Computed values

PBEsol+DMFT predicts that ordered Hf₀.₅Ti₀.₅Te₂ (space group P2/m, No. 10) has a γ of 2.730 mJ/(mol K²).
r²SCAN predicts that KSbO3 (space group Fd-3m) has a vibrational entropy at 50 K of 8.5 J/(mol K), a vibrational entropy at 100 K of 27.0 J/(mol K), a vibrational entropy at 200 K of 68.5 J/(mol K), a vibrational entropy at 298 K of 103.0 J/(mol K), a vibrational entropy at 600 K of 178.5 J/(mol K) and a vibrational entropy at 1000 K of 239.5 J/(mol K).